With a thermal average over PBEsol's bands (fitted to HSE06's), we obtain for uzonite (As<sub>4</sub>S<sub>5</sub>) a hole conductivity effective mass (HSE06 bands) of 1.870 m_e. With a thermal average over PBEsol's bands (fitted to HSE06's, with spin-orbit coupling), we obtain for rubidium barium bromide (Rb<sub>2</sub>BaBr<sub>4</sub>) (I-42d, no. 122) a hole conductivity effective mass (HSE06 bands) of 3.783 m_e.